r²SCAN+U gives CoV3(PO4)6 (P1) an O 2p PDOS per atom integrated over occupied states of 4.9 and an occupied O 2p band centre relative to the VBM of -3.08 eV.
r²SCAN+rVV10 gives IrSe2 (P-1) a mean net atomic charge of Ir from Bader analysis of 0.26 e and a mean net atomic charge of Se from Bader analysis of -0.13 e.
r2SCAN meta-GGA predicts that CaLaPdZn (F-43m) has a Ca 3d projected DOS at the Fermi level (states/eV per Ca atom) of 0.41, a La 5d projected DOS at the Fermi level (states/eV per La atom) of 1.11, a La 4f projected DOS at the Fermi level (states/eV per La atom) of 0.13, a Pd 4d projected DOS at the Fermi level (states/eV per Pd atom) of 0.17 and a Zn 3d projected DOS at the Fermi level (states/eV per Zn atom) of 0.009.
SCAN+rVV10 gives Sn3SiO (Cmcm) (remark: doubtful: it includes the strain energy of another functional's geometry) an enthalpy of formation of -0.04 eV per atom.
r²SCAN+D3(BJ)-ATM predicts that I substituting for Se (site 5 of 5) in Mg2Cd4Se5Te (P1) (1 in 20) (remark: doubtful: it includes the strain energy of another functional's geometry) has a substitution energy E_sub of 1.18 eV.
r²SCAN + SOC predicts that holes in CaIn2S4 (Cccm) has a maximum power factor divided by relaxation time at 300 K of 15 ×10¹⁰ W/(m K² s), a maximum power factor divided by relaxation time at 600 K of 31 ×10¹⁰ W/(m K² s) and a maximum power factor divided by relaxation time at 900 K of 45 ×10¹⁰ W/(m K² s).
r²SCAN with HSE06 band edges predicts that N_S in BiGa2S4 (P4/nnc) (Δμ at the growth limit of lowest defect ΔHf) has a charge-state +1 formation energy (EF at the VB maximum) of 2.28 eV, a charge-state 0 formation energy (EF at the VB maximum) of 2.91 eV and a charge-state -1 formation energy (EF at the VB maximum) of 3.69 eV.
r²SCAN+rVV10 and r²SCAN predicts that HgZnSe2 (I-42d) has an effective e33 along the optimum direction of 0.32 C/m2, a longitudinal piezoelectric d constant maximised over direction of 5.5 pC/N, a highest piezoelectric d constant for shear deformation of 9.6 pC/N, an absolute hydrostatic piezoelectric constant dh of 0.0 pC/N, a max. longitudinal piezo voltage constant g of 38.3 mV m/N and a highest electromechanical coupling constant K² (thickness mode) of 0.7 %.